At the DFT (r2SCAN) level, Fe2Co13 (P-1) shows a total spin moment of 29.26 μB/formula unit.